We ran hybrid DFT (HSE06) on ZnGaAlAs₂Se (Pmn2₁) and found that its unit cell volume is 276.0 Å³ and its number of formula units Z is 2.